First-principles data

With PBEsol, we obtain for Co2Cu in I4/mcm (remark: another spin order may be lower) a net moment per formula unit of 3.35 μB.
Calculations on TlPaO3 in Pm-3m with HSEsol yield a net moment per formula unit of 0.00 μB.
Calculations on MnBO3 in R-3c, No. 167 with HSEsol (remark: another spin order may be lower) yield a net moment per formula unit of 4.0 μB.
Calculations on TiTa4Fe5 in P4/mmm with LDA yield a net moment per formula unit of 3.44 μB.
Calculations on ZnSO4 (zinc sulfate) in P-43n, No. 218 with r2SCAN yield a net moment per formula unit of 0.00 μB.
With r2SCAN, we obtain for LaScSe2S in Pnma, No. 62 a net moment per formula unit of 0.00 μB.
With r²SCAN+U, we obtain for Mg3Ti3O8 in C2/m, No. 12 a net moment per formula unit of 0.00 μB.
With r²SCAN+rVV10, we obtain for La3InTe2 in Immm, No. 71 a net moment per formula unit of 0.00 μB.
With LDA, we obtain for Be2MnCo in Fm-3m, No. 225 a net moment per formula unit of 2.96 μB.
With r2SCAN, we obtain for NbMoSb in P4/nmm a net moment per formula unit of 0.00 μB.
With r²SCAN+rVV10, we obtain for PbLa2O2 in I4/mmm, No. 139 a net moment per formula unit of 0.00 μB.
With r2SCAN, we obtain for MnB2 (manganese diboride) in P6/mmm, No. 191 (remark: not the ground state) a net moment per formula unit of 2.91 μB.
With r2SCAN, we obtain for Ag2Al2Te3Se in C2 a net moment per formula unit of 0.00 μB.
Calculations on Pb6GeO8 in P63mc, No. 186 with r2SCAN yield a net moment per formula unit of 0.00 μB.
Calculations on Ti3B8P6 in P-3m1, No. 164 with PBE yield a net moment per formula unit of 0.00 μB.
With r2SCAN, we obtain for Pb2CoMgO4 in P4/mmm, No. 123 a net moment per formula unit of 0.41 μB.
With r2SCAN, we obtain for NaCaAt3 in R3c, No. 161 a net moment per formula unit of 0.00 μB.
Calculations on Sr2IrSi in R3m, No. 160 with r²SCAN+rVV10 yield a net moment per formula unit of 0.00 μB.
With PBE, we obtain for CePt2Si2 in P4/nmm, No. 129 a net moment per formula unit of 0.00 μB.
Calculations on HfMoO5 in Pnma, No. 62 with r2SCAN yield a net moment per formula unit of 0.00 μB.
With r²SCAN+U, we obtain for Rb2PaTaO6 in Fm-3m a net moment per formula unit of 0.00 μB.
With r²SCAN+U, we obtain for perovskite Mn2CrSbO6 a net moment per formula unit of 0.00 μB.
With r2SCAN, we obtain for TaMo2 in I4/mmm, No. 139 a net moment per formula unit of 0.00 μB.
Calculations on T′-Nd2CuO4 in I4/mmm with LDA+U (remark: doubtful: the cells may be in different spin or electronic states, so their differences needn't come from the stated change; other calculations of this phase find no net moment) yield a net moment per formula unit of 5.78 μB.
With r²SCANh, we obtain for Mg3Ga2Te4O18 in P321, No. 150 a net moment per formula unit of 0.00 μB.
Calculations on cavoite (CaV3O7) with r²SCAN+U (remark: the magnetic order is undecided) yield a net moment per formula unit of 0.00 μB.
With r2SCAN, we obtain for Pt3ZnB in R-3m, No. 166 a net moment per formula unit of 0.00 μB.
With r²SCAN+rVV10, we obtain for KCd4P3 in R-3m a net moment per formula unit of 0.00 μB.
Calculations on K3NaFeCl6 in C2, No. 5 with r²SCAN+U+rVV10 yield a net moment per formula unit of 0.00 μB.
With HSE06+D3, we obtain for Lu2Sn2S5 in P-3m1 a net moment per formula unit of 0.00 μB.
With r2SCAN, we obtain for ilmenite-type calcium metaplumbate a net moment per formula unit of 0.00 μB.
Calculations on Fe10Ga4Te3 in P63/m with r2SCAN yield a net moment per formula unit of 25.65 μB.